PET-OMAD-S (machine-learned potential) run on BaAuAgSnGe (C2) (remark: without LO-TO splitting) finished: maximum zone-center phonon frequency (no LO-TO splitting) = 170 cm⁻¹
r²SCAN+U run on monoclinic CrH2P3O10 (#14) (remark: without LO-TO splitting) finished: maximum zone-center phonon frequency (no LO-TO splitting) = 3490 cm⁻¹
SevenNet-0+D3(BJ) (machine-learned potential) run on HfAs2O6F2 (P-3m1) (remark: without LO-TO splitting) finished: maximum zone-center phonon frequency (no LO-TO splitting) = 988 cm⁻¹
r²SCAN+D3(BJ) run on CaSnSe3 (Pnma) (remark: without LO-TO splitting) finished: maximum zone-center phonon frequency (no LO-TO splitting) = 229 cm⁻¹